{"formula": "Sc2Ga2AlN5", "sg": "R-3m", "xc": "MACE-MPA-0 (machine-learned potential)", "unit cell volume (hexagonal axes) [Å³]": 305.0, "number of formula units Z": 3}
{"formula": "Heusler Pd2MnSb", "xc": "r²SCAN", "unit cell volume (Z = 4) [Å³]": 267.0}
{"formula": "Sr2ScAgO6", "sg": "Fm-3m", "xc": "r²SCAN", "unit cell volume (40 atoms) [Å³]": 516.7}
{"formula": "BeCdSe2", "sg": "I-42d", "xc": "PET-MAD-S 1.6 (machine-learned potential)", "unit cell volume [Å³]": 354.2, "number of formula units Z": 4}
{"formula": "Re2MnOsIr4", "sg": "Pmma", "xc": "r²SCAN", "unit cell volume (16 atoms) [Å³]": 225.8}
{"formula": "Ga3P2As", "sg": "Pmn21", "xc": "r²SCAN", "unit cell volume (Z = 2) [Å³]": 252.5}
{"formula": "WTi5", "sg": "R32", "xc": "PBEsol", "unit cell volume (hexagonal axes, 18 atoms) [Å³]": 295.9}
{"formula": "LiSrBi2Br", "sg": "P4/nmm", "xc": "r2SCAN+rVV10", "unit cell volume (Z = 2) [Å³]": 368.1}
{"formula": "cubic GaP", "xc": "r2SCAN+D3", "unit cell volume (8 atoms) [Å³]": 159.9}
{"formula": "LaGaSe2", "sg": "R-3m", "xc": "PBEsol", "unit cell volume (hexagonal axes) [Å³]": 337.8, "number of formula units Z": 3, "volume per atom [Å³]": 28.15}
{"formula": "Cd3IrO6", "sg": "Ia-3", "xc": "HSE06", "unit cell volume [Å³]": 1058, "number of atoms in the cell": 80, "volume per atom [Å³]": 13.23}
{"formula": "CsCl-type CsBr", "xc": "PET-OMAD-S (machine-learned potential)", "unit cell volume (2 atoms) [Å³]": 76.12}
{"formula": "CoAg", "sg": "P-6m2", "xc": "PBE", "unit cell volume (Z = 1) [Å³]": 29.35}
{"formula": "TlMnCrSe3", "sg": "Cmcm", "xc": "r²SCAN", "unit cell volume (24 atoms) [Å³]": 564.7, "volume per atom [Å³]": 23.53}
{"formula": "WFeSn", "sg": "F-43m", "xc": "r²SCAN", "unit cell volume (Z = 4) [Å³]": 199.6}
{"formula": "Pb2HfO4", "sg": "I4/mmm", "xc": "SevenNet-0 (machine-learned potential)", "unit cell volume (14 atoms) [Å³]": 222.1}
{"formula": "Pd6CuAg3Sb2", "sg": "Cm", "xc": "HSE06", "remark": "doubtful: it relaxed to a cell whose proportions differ from the given one's by over 8%", "unit cell volume (Z = 2) [Å³]": 393.6}
{"formula": "Mn7FeO16(NO2)", "sg": "P1", "xc": "r2SCAN+U", "unit cell volume (Z = 1) [Å³]": 277.8}
{"formula": "Sc5SeS4", "sg": "Immm", "xc": "r2SCAN+SOC", "unit cell volume (20 atoms) [Å³]": 364.1}
{"formula": "CdHgSSe", "sg": "R3m", "xc": "SevenNet-0 (machine-learned potential)", "unit cell volume (hexagonal axes) [Å³]": 341.3, "number of formula units Z": 3}
{"formula": "TiO2", "sg": "P42/nmc", "xc": "PET-MAD-S 1.6+D3(BJ) (machine-learned potential)", "unit cell volume (6 atoms) [Å³]": 58.52}
{"formula": "Sn2Pb3Si3", "sg": "Cmm2", "xc": "r²SCAN", "unit cell volume [Å³]": 495.1, "number of atoms in the cell": 16, "volume per atom [Å³]": 30.95}
{"formula": "GeSiCSn", "sg": "Pmm2", "xc": "PBE", "unit cell volume [Å³]": 74.95, "number of formula units Z": 1}
{"formula": "Y6SnS5", "sg": "C2/m", "xc": "r²SCAN", "unit cell volume (Z = 2) [Å³]": 544.1, "volume per atom [Å³]": 22.67}
{"formula": "Nd4C2O", "sg": "R-3m", "xc": "r2SCAN+D4", "unit cell volume (hexagonal axes) [Å³]": 448.4, "number of formula units Z": 3}
{"formula": "Sr2WMoO8", "sg": "I-4", "xc": "PET-OMat-S (machine-learned potential)", "unit cell volume (24 atoms) [Å³]": 366.0}
{"formula": "In4NPAs2", "sg": "I-4", "xc": "r2SCAN50", "unit cell volume [Å³]": 368.2, "number of formula units Z": 2}
{"formula": "ZrSCl6", "sg": "P-1", "xc": "r2SCAN+rVV10", "unit cell volume [Å³]": 444.2, "number of formula units Z": 2, "volume per atom [Å³]": 27.76}
{"formula": "ordered AlP0.25As0.75", "sg": "R3m", "xc": "GFN1-xTB (tight binding)", "unit cell volume (hexagonal axes, 24 atoms) [Å³]": 517.5}
{"formula": "Cd2HgS2Te", "sg": "P3m1", "xc": "vdW-DF-cx", "unit cell volume (6 atoms) [Å³]": 169.6}
{"formula": "Y6InSi2Te3", "sg": "C2/m", "xc": "r2SCAN+rVV10", "unit cell volume (24 atoms) [Å³]": 670.8, "volume per atom [Å³]": 27.95}
{"formula": "RbBeSb", "sg": "P63/mmc", "xc": "PBEsol+D3", "unit cell volume [Å³]": 170.4, "number of atoms in the cell": 6, "volume per atom [Å³]": 28.41}